DFT results

## LaRuCoB$_2$ in I$\bar{4}$m2
PBEsol+DMFT results
electronic specific heat coefficient: 3.340 mJ/(mol K²)

## Mg2GaSn in P4/mmm
r2SCAN results
energy above the convex hull: 105 meV per atom
cohesive energy of the solid: 2.48 eV per atom
DOS(E$_F$): 0.35 per eV per atom
bare Sommerfeld coefficient: 3.24 mJ/(mol K²)
mass per unit volume: 4.68 g/cm³
formation enthalpy with spin-orbit coupling: -0.099 eV per atom

## Ca$_5$La in Amm2
r2SCAN results
energy above the convex hull: 22 meV per atom
cohesive energy of the solid: 2.37 eV per atom
DOS(E$_F$): 0.77 per eV per atom
bare Sommerfeld coefficient: 10.92 mJ/(mol K²)
mass per unit volume: 2.22 g/cm³

## trigonal V$_6$C$_5$
r2SCAN results
energy above the convex hull: 0.0 meV per atom
cohesive energy of the solid: 6.67 eV per atom
DOS(E$_F$): 0.51 per eV per atom
bare Sommerfeld coefficient: 13.3 mJ/(mol K²)
mass per unit volume: 5.69 g/cm³

## PtSbS4 in C2/m
r²SCAN+rVV10 results
energy above the convex hull: 77 meV per atom
cohesive energy of the solid: 3.81 eV per atom
DOS(E$_F$): 0.65 per eV per atom
bare Sommerfeld coefficient: 9.12 mJ/(mol K²)
mass per unit volume: 5.81 g/cm³
formation enthalpy with spin-orbit coupling: -0.275 eV per atom

## Lu$_3$Ni$_7$B$_2$ in P6$_3$/mmc
r2SCAN results
energy above the convex hull: 0.0 meV per atom
cohesive energy of the solid: 5.37 eV per atom
DOS(E$_F$): 0.45 per eV per atom
bare Sommerfeld coefficient: 12.7 mJ/(mol K²)
mass per unit volume: 10.54 g/cm³

## cinnabar-type HgTe
PBEsol results
softest optical mode frequency at q = 0 (negative if unstable): 20.66 cm^-1
direction-averaged CLTE at room temperature: 22.89 ×10⁻⁶ K⁻¹
α$_{⊥c}$(300 K): 25.11 ×10⁻⁶ K⁻¹
c-axis coefficient of thermal expansion (CTE) at room temperature: 18.43 ×10⁻⁶ K⁻¹
heat-capacity-weighted average of the mode Grüneisen parameters at room temperature: 1.561
C$_P$(T = 300 K): 50.66 J/(mol K)
expt.: HgTe (F-43m): linear thermal expansion coefficient = 4 10⁻⁶/K, linear thermal expansion coefficient = 4.6 10⁻⁶/K (300 K), heat capacity = 53.8 J/(mol K) (300 K); HgTe (zincblende, F-43m): linear thermal expansion coefficient = 4 10⁻⁶/K (300 K), Grüneisen parameter = -1.2 (low-temperature limit, from thermal expansion)

## Pd$_5$Cu$_7$ in C2/m
r2SCAN results
energy above the convex hull: 33 meV per atom
cohesive energy of the solid: 4.07 eV per atom
DOS(E$_F$): 0.32 per eV per atom
bare Sommerfeld coefficient: 8.9 mJ/(mol K²)
mass per unit volume: 10.37 g/cm³